Formula; Symmetry; Theory; Result
Ta₂Ru₃Al; No. 123; SevenNet-l3i5 (machine-learned potential); bulk elastic modulus 253 GPa
Sc₄InSiC₂; No. 187; r2SCAN meta-GGA; "indium electric field gradient (V_zz) -30.7 ×10²¹ V/m²; asymmetry parameter of the electric field gradient at In 0.00; absolute value of eQV_zz/h at the indium nucleus 573 MHz; highest In NQR frequency 95.5 MHz; silicon electric field gradient (V_zz) -10.5 ×10²¹ V/m²; asymmetry parameter of the electric field gradient at Si 0.00"
CaFeTaO₅; No. 15; r2SCAN+U; valence-band separation E_v1 − E_v2 within the VBM spin channel 0.01 eV
Sc₆Co₇Al₁₆; No. 225; r2SCAN meta-GGA; "elastic tensor component C11 225 GPa; elastic tensor component C12 84.2 GPa; elastic tensor component C44 106 GPa"
Ca₃Ge₂Si₂; No. 12; r2SCAN meta-GGA; "Ca 3d PDOS at E_F (states/eV/Ca atom) 0.21; Ge 4s PDOS at E_F (states/eV/Ge atom) 0.013; Ge 4p PDOS at E_F (states/eV/Ge atom) 0.19; Si 3p PDOS at E_F (states/eV/Si atom) 0.25"
Sc₂PdPt₉; No. 123; r2SCAN meta-GGA; density of states at the Fermi energy 0.93 per eV per atom
DyV6Sn6; P6/mmm; r2SCAN meta-GGA; "imaginary part of the interband dielectric function at 3 eV 13; imaginary part of the interband dielectric function at 5 eV 15"
CrCo₅Ir₆; No. 71; r2SCAN meta-GGA; Cr magnetic moment -2.48 Bohr magnetons